a learned potential, on a structure that the potential relaxed and DFT didn't gives WO2Cl (C2, No. 5) a mean atomic volume of the structure optimised with a machine-learned potential and not with DFT of 16.28 Å^3/atom, a ΔEf with both energy and relaxation from an ML potential instead of DFT of -1.751 eV per atom and an energy relative to competing phases from a machine-learning potential, on a geometry optimized with the potential but not with DFT of 63 meV per atom.